Simulation summary

rhombohedral La$_{4}$MgAgZn$_{2}$ in R$\bar{3}$m, no. 166 | r²SCAN | elastic stiffness constant C$_{11}$: 79.0 GPa | elastic stiffness constant C$_{12}$: 34.2 GPa | elastic stiffness constant C$_{13}$: 25.4 GPa | elastic stiffness constant C$_{33}$: 86.5 GPa | elastic stiffness constant C$_{44}$: 16.1 GPa | elastic stiffness constant C$_{14}$: -8.6 GPa
triclinic C$_{10}$H$_{24}$Cl$_{4}$CuN$_{4}$S$_{2}$ in P$\bar{1}$, no. 2 | r2SCAN+rVV10 | elastic stiffness constant C$_{24}$: -25.7 GPa | elastic stiffness constant C$_{25}$: 0.9 GPa | elastic stiffness constant C$_{26}$: -3.9 GPa | elastic stiffness constant C$_{34}$: 0.0 GPa | elastic stiffness constant C$_{35}$: -1.7 GPa | elastic stiffness constant C$_{36}$: -1.1 GPa